Simulation summary

When LiCdIn₂Cl₅ (Cmc2₁) is calculated with r2SCAN+rVV10, the mean Bader basin volume V_Bader of Li is 3.6 Å³, the mean Bader basin volume V_Bader of Cd is 16.1 Å³, the mean Bader basin volume V_Bader of In is 28.7 Å³ and the mean Bader basin volume V_Bader of Cl is 30.7 Å³. When Y₅Co₄Si₁₀ (P4/mbm) is calculated with r²SCAN, the mean Bader basin volume V_Bader of Y is 14.2 Å³, the mean Bader basin volume V_Bader of Co is 14.6 Å³ and the mean Bader basin volume V_Bader of Si is 18.2 Å³. We ran r²SCAN on Ta₄CoP (P4/mcc) and found that its mean Bader basin volume V_Bader of Ta is 15.7 Å³, its mean Bader basin volume V_Bader of Co is 13.8 Å³ and its mean Bader basin volume V_Bader of P is 16.2 Å³. When MgFeIn₄ (Pmma) is calculated with r²SCAN, the mean Bader basin volume V_Bader of Mg is 9.5 Å³, the mean Bader basin volume V_Bader of Fe is 17.4 Å³ and the mean Bader basin volume V_Bader of In is 26.4 Å³.